We ran r2SCAN meta-GGA on hexagonal LaFeNi2 (space group P63/mmc, no. 194) and found that its magnetization M is 0.00 μ_B/atom.

When orthorhombic Y3InTe2 (space group Immm, no. 71) is calculated with r2SCAN meta-GGA, the magnetization M is 0.00 μ_B/atom.

When monoclinic InGaSnO5 (space group P2/m, no. 10) is calculated with r²SCAN+rVV10, the magnetization M is 0.00 μ_B/atom.

When monoclinic Fe4OF7 (space group Cm, no. 8) is calculated with r²SCAN+U, the magnetization M is 0.08 μ_B/atom.

When V4Cd5O12 (space group C2/c) (on the lattice of V4Mn5O12) is calculated with HSE06 hybrid DFT, the magnetization M is 0.29 μ_B/atom.

We ran PBEsol+SOC on trigonal VInSbF6 (space group P3, no. 143) (magnetic configuration: parallel) and found that its magnetization M is 0.33 μ_B/atom.

When rhombohedral V3Ru2Ga2 (space group R-3m, no. 166) is calculated with r2SCAN meta-GGA, the magnetization M is 0.00 μ_B/atom.

We ran r2SCAN meta-GGA on Li6HfZr2N6 (space group P-31m) and found that its magnetization M is 0.00 μ_B/atom.

When Zr5Sb3S (space group P63/mcm) is calculated with r2SCAN meta-GGA, the magnetization M is 0.00 μ_B/atom.

When rhombohedral HfV2Co (space group R-3m, no. 166) is calculated with r2SCAN meta-GGA (remark: the magnetic order is undecided), the magnetization M is 0.16 μ_B/atom.

We ran DFT (PBEsol) on rhombohedral Fe3Zn (space group R-3m, no. 166) (ferromagnetic (11-20) sheets with alternating magnetization) and found that its magnetization M is 0.00 μ_B/atom.

We ran BLYP on orthorhombic Ti4Fe2Ir4Pd2ZnGa3 (space group Fmm2, no. 42) and found that its magnetization M is 0.06 μ_B/atom.

We ran r²SCAN+rVV10 on orthorhombic Cs2SnBr2F2 (space group Pnma, no. 62) and found that its magnetization M is 0.00 μ_B/atom.

When monoclinic RbCuCoO2 (space group P2/c, no. 13) is calculated with r²SCAN+U, the magnetization M is 0.00 μ_B/atom.

When SiB2O5 (space group I41/a) is calculated with r²SCAN+rVV10, the magnetization M is 0.00 μ_B/atom.

We ran r2SCAN meta-GGA on hexagonal Ba3MnN3 (space group P63/m, no. 176) and found that its magnetization M is 0.00 μ_B/atom.

We ran r²SCAN+rVV10 on triclinic Ge8Se7S (space group P-1, no. 2) and found that its magnetization M is 0.00 μ_B/atom.

When orthorhombic BeMn2O3 (space group Imm2, no. 44) is calculated with r2SCAN meta-GGA (remark: not the ground state), the magnetization M is 1.67 μ_B/atom.

We ran r²SCAN+rVV10 on orthorhombic Rb3Y(BO3)2 (space group Pnnm, no. 58) and found that its magnetization M is 0.00 μ_B/atom.

When monoclinic In2TiCl5 (space group Cm, no. 8) is calculated with r²SCAN+U+rVV10, the magnetization M is 0.12 μ_B/atom.

When monoclinic AcFe2RhO6(O2) (space group P2/m, no. 10) is calculated with r²SCAN+U, the magnetization M is 0.00 μ_B/atom.

We ran r2SCAN meta-GGA on hexagonal Sm2RhGe3 (space group P6/mmm, no. 191) (remark: 4f moments left out) and found that its magnetization M is 0.00 μ_B/atom.

We ran r2SCAN meta-GGA on HoAgTi2O6 (space group Pm) (remark: 4f moments left out) and found that its magnetization M is 0.00 μ_B/atom.

We ran MS-B86bl on hexagonal USi2 (+2% biaxial strain parallel to (10-10)) and found that its magnetization M is 0.61 μ_B/atom.